Calculated properties

Q: What does PBE give for orthorhombic Cu2GeSe3 (space group Imm2)?
A: The unit cell volume is 269.6 Å³, the number of atoms in the cell is 12 and the volume per atom is 22.47 Å³.

Q: What does r²SCAN give for TaIr (space group #51)?
A: The unit cell volume (Z = 6) is 190.2 Å³.

Q: What does r2SCAN+rVV10 give for Dy3BeZrS7 (space group P63)?
A: The volume of the unit cell is 493.9 Å³ and the number of formula units Z is 2.

Q: What does r²SCAN give for Pd3S2 (space group R32)?
A: The cell volume V (hexagonal axes, 15 atoms) is 257.6 Å³.

Q: What does rigid-ion Morse (force field) give for Mg2Zn3O5 (space group #160)?
A: The cell volume V (hexagonal axes) is 355.0 Å³, the number of atoms in the cell is 30 and the volume per atom is 11.83 Å³.

Q: What does r²SCAN give for ZrIrAs (space group #129)?
A: The unit cell volume is 120.5 Å³ and the number of atoms in the cell is 6.

Q: What does WC give for LiCaLuF6 (space group #143)?
A: The cell volume V (9 atoms) is 100.2 Å³.

Task: estimate the r²SCAN result for TaNb2N3 (space group #139).
Answer: cell volume 129.2 Å³ and number of atoms in the cell 12